Computed values

r2SCAN run on BaGeSi3O9 in P63 finished: formation energy = -2.83 eV per atom